Simulation summary

compound, symmetry, case, method, remark, result
MgTiPtIr, No. 216, -, HSE06, -, minimum optical phonon frequency ω_min at the Γ point (imaginary modes negative) 112.0 cm-1
(100) MgAu5Ga surface, No. 123, MgAu2 termination above Au3Ga, r2SCAN, -, workfunction 4.50 eV
Ba3PtAl10O20, No. 12, hole carriers, HSE06 + spin-orbit coupling, -, Seebeck coefficient S at T = 600 K and doping concentration 1e+18 cm⁻³ 702 μV K⁻¹; Seebeck coefficient S at T = 600 K and doping concentration 1e+19 cm⁻³ 503 μV K⁻¹; Seebeck coefficient S at T = 600 K and doping concentration 1e+20 cm⁻³ 303 μV K⁻¹; Seebeck coefficient S at T = 600 K and doping concentration 1e+21 cm⁻³ 86 μV K⁻¹
Ni9Ge2As, No. 123, -, r2SCAN, -, reflectivity for light of wavelength 450 nm 58 %; reflectivity for light of wavelength 550 nm 67 %; reflectivity for light of wavelength 633 nm 72 %; reflectivity for light of wavelength 650 nm 72 %
K3Tl3GeBr8, No. 166, -, r²SCAN+rVV10, -, first-neighbor distance r(Ge–Br) 2.85 Å; first-neighbor distance r(K–Br) 3.23 Å; first-neighbor distance r(Tl–Br) 3.29 Å
Ir2CuAl4, No. 166, +1% biaxial strain parallel to (0001), PBEsol, -, calculated energy gap 0.00 eV
GaGeO3, P-31m, -, Boltzmann equation in r²SCAN, -, proportion of the phonon thermal conductivity due to interband tunnelling at 300 K in r2SCAN 1.18 %; max-to-min anisotropy ratio of the phonon thermal conductivity at 300 K from r²SCAN BTE calculations 2.01; lowest principal lattice thermal conductivity at 300 K from the phonon Boltzmann equation with r2SCAN force constants 21.65 W/m-K; mean relative phonon linewidth at 300 K (r2SCAN) 0.9 %; average lattice thermal conductivity at 300 K from the Boltzmann transport equation with r2SCAN 36.20 W/m-K
Be4PoTe3, Pmn21, -, HSE06+D3, -, E_f -0.36 eV atom⁻¹
KLi6BiO6, No. 166, -, PBEsol, -, calculated energy gap 1.71 eV
"Ta(110) (Im-3m) grown on AlGaN2(100) (Pmc21) [wurtzite (11-20)], lattice match 2", -, -, r²SCAN+rVV10, this method failed a lab check: work of separation, W_sep 3.16 J m-2
Ca3SF3, No. 148, for T = 600 K, r2SCAN, -, cutoff frequency for 50% of the phonon heat transport in 100 nm grains 80 cm-1; cutoff frequency for 90% of the phonon heat transport in 100 nm grains 179 cm-1
In3SbS6, No. 11, -, DD-r²SCANH with spin-orbit coupling, -, calculated energy gap 1.77 eV
Ti6NbMo2, No. 164, -, r2SCAN, -, Ti 3d orbital occupancy per atom 2.9; centre of gravity of the occupied Ti 3d states with respect to the Fermi energy -1.34 eV; Nb 4d orbital occupancy per atom 4.6; centre of gravity of the occupied Nb 4d states with respect to the Fermi energy -1.41 eV; Mo 4d orbital occupancy per atom 5.5; centre of gravity of the occupied Mo 4d states with respect to the Fermi energy -1.97 eV
Tl2ZrO3, No. 62, -, r2SCAN, -, crystal density 8.45 g/cc; E_coh per atom 5.26 eV atom⁻¹
Sc impurity at the Ni site of the NiSi2(001)/Si(001) heterointerface, -, 1.69×10¹⁴ atoms/cm², r2SCAN, another sort of site lies lower; the Fermi level reaches a band edge; a lone dopant may differ; an idealized interface; this method failed its lab check, Schottky barrier height for electrons 0.00 eV; valence-band Schottky barrier 0.78 eV
KSr5Ti4V2N12, P4mm, -, PBEsol, -, crystal density 4.63 g/cc; energy above the convex hull of competing phases 42 meV atom⁻¹; DOS at EF 0.11 per eV per atom
CaCuAuGa2, No. 119, -, r2SCAN, -, absolute value of the nuclear quadrupole coupling constant of copper 2.03 MHz; highest nuclear quadrupole resonance frequency of copper 1.01 MHz; EFG tensor eigenvalue Vzz for Ga -1.28 ×10²¹ V/m²; asymmetry parameter of the electric field gradient at Ga 0.60; absolute value of the nuclear quadrupole coupling constant of gallium 5.29 MHz; highest nuclear quadrupole resonance frequency of gallium 2.80 MHz
Y4MgZn2Al, No. 166, -, r2SCAN, -, real permittivity ε′ at 633 nm 4.7; Im(ε) at 633 nm 20
ZnGeP2, Aem2, -, sX-LDA, -, median energy of optical transitions 4.380 eV
RuB, P63/mmc, "(10-10) surface, 12.3 Å film", SG4, -, calculated energy gap 0.00 eV
La2SeF4, No. 136, -, r2SCAN, -, cell volume per atom 16.7 Å^3/atom
Sc6Pt2S, No. 14, -, r2SCAN, -, E_f -1.09 eV atom⁻¹
V4CNS2, No. 164, -, r2SCAN, -, total magnetic moment per atom 0.00 μB/atom
ZnSnO3(11-20) (R3c) contacted by NbAs(001) (I41md), -, -, r²SCAN+rVV10 with HSE06 band edges, this method failed a lab check: a barrier's change between two metals on one substrate, Schottky barrier height for holes 3.36 eV
BiFeSe, No. 61, -, r2SCAN, "metallic, and in good metals electrons carry most of the heat", B/G 2.13; speed of sound (longitudinal) 3.38 km s⁻¹; transverse wave speed cT 1.82 km s⁻¹; average speed of sound 2.03 km s⁻¹; TD 214 K; κ_min 0.49 W/m-K
In2AlMoO6, R3, at 300 K, r²SCAN+U, -, median MFP of heat-carrying phonons 110 nm; median heat-carrier speed 3.6 km s⁻¹; κ-weighted median phonon relaxation time 24 ps
Y2Ni4RhGe3, No. 115, -, r2SCAN, -, first-neighbor distance r(Ni–Ge) 2.31 Å; first-neighbor distance r(Ni–Rh) 2.43 Å; first-neighbor distance r(Y–Ni) 3.00 Å
LaCu12Be, Fm-3c, -, r2SCAN, -, reflectivity for light of wavelength 450 nm 59 %; reflectivity for light of wavelength 550 nm 62 %; reflectivity for light of wavelength 633 nm 71 %; reflectivity for light of wavelength 650 nm 74 %
Cu5AuZn4, P4/mmm, -, r2SCAN, -, bulk modulus B0 140 GPa
Cu4I2BrCl, I-42m, -, r2SCAN, -, formation energy relative to the convex hull 53 meV atom⁻¹; E_coh per atom 2.89 eV atom⁻¹; crystal density 5.38 g/cc; formation energy with SOC -0.291 eV atom⁻¹
Pb5HgSe6, No. 12, +0.75% biaxial strain parallel to (001), HSE06, -, cell parameter a 7.548 Å; unit-cell parameter b 12.96 Å; lattice parameter c 7.488 Å; crystal density 8.261 g/cc; average nearest-neighbor distance ⟨dNN⟩ 2.959 Å; distance from lead to the closest atom in its first coordination shell 2.986 Å
K2CuAuF6, No. 139, -, r2SCAN, -, crystal density 4.940 g/cc; average nearest-neighbor distance ⟨dNN⟩ 2.180 Å; cell parameter a 5.843 Å; lattice parameter c 8.915 Å; mean first-shell distance at the F site 2.031 Å